Computed values

Crystal  Symmetry  Case  Functional  Result
Ca2HfPbO6  P21/c  -  HISS  calculated E$_g$ (direct) 5.148 eV; m$_h$* (harmonic average over directions) 0.899 m₀
CaPtO$_3$  P6$_3$mc  -  evGW0@r²SCAN  calculated E$_g$ (direct) 4.442 eV
In$_2$AlAs$_2$Sb  I$\bar{4}$m2  6 GPa  HSE06  calculated E$_g$ (direct) 1.248 eV
AlB$_2$N$_3$  P6$_3$mc  12 GPa  LDA  calculated E$_g$ (direct) 5.042 eV
RbScO2  I-42d  on the lattice of RbAlO2  SCAN  calculated E$_g$ (direct) 4.979 eV
SnAg2BeSe4  I-42m, No. 121  in the BeAg2SnS4 lattice  HSE06  calculated E$_g$ (direct) 0.946 eV
BAsO4  F-43m  -  WC  calculated E$_g$ (direct) 2.945 eV
HfHgS2  R-3m  -  HSE06  calculated E$_g$ (direct) 0.758 eV